Computed values

* Cs2MnTiSe4 (space group No. 70), T/K = 300: r2SCAN+rVV10 median heat-carrier MFP 4.6 nm, v_median of heat-carrying phonons 1.5 km/s, median τ of heat-carrying phonons 3.6 ps
* Rb2Zr(IO3)6 (space group R-3), at 600 K: r²SCAN median heat-carrier MFP 5.2 nm, v_median of heat-carrying phonons 1.8 km/s, median τ of heat-carrying phonons 2.6 ps